Simulation summary

With PET-OMAD-S (machine-learned potential), we obtain for rocksalt yttrium monosulfide a unit cell volume (Z = 4) of 162.5 Å³. Calculations on ZrSiO4 (F-43m) with GGA-PBE yield a unit cell volume (Z = 4) of 570.4 Å³. With r2SCAN+rVV10, we obtain for orthorhombic silicon disulfide a unit-cell volume of 291.8 Å³ and a number of atoms in the cell of 12. With GGA-PBE, we obtain for titanium tantalum nitride (TiTaN2) (P4/mmm, No. 123) a cell volume of 41.00 Å³ and a number of atoms in the cell of 4.